formula	space group	system	theory	thermoelectric power (TEP) at 600 K with doping of 1e+18 per cubic centimetre [uV/K]	thermoelectric power (TEP) at 600 K with doping of 1e+19 per cubic centimetre [uV/K]	thermoelectric power (TEP) at 600 K with doping of 1e+20 per cubic centimetre [uV/K]	thermoelectric power (TEP) at 600 K with doping of 1e+21 per cubic centimetre [uV/K]
Tm2NiAs2	#194	holes	hybrid DFT (HSE06)	-22	-21	-19	3